Simulation summary

## ZrSn2S5Se (#156), +1.6% (0001) biaxial strain, out-of-plane dimension fixed
HSE06+D3(BJ) results
remark: without LO-TO splitting
maximum zone-center phonon frequency (no LO-TO splitting): 358 cm-1

## Pm-3m BaSnO3(110) on P2/c ScNbO4(110), fit 2
r2SCAN+rVV10 results
work of separation: 1.80 J/m^2
shortest film–substrate distance: 1.90 Å
interfacial dipole energy: -0.402 eV

## ordered SnAs0.5P0.5 (#160)
HSE results
calculated minimum direct band gap: 0.72 eV
ρ: 4.81 g/cm³
energy relative to competing phases: 54 meV per atom

## InAlTe3 (#9)
HSE results
calculated energy gap: 1.61 eV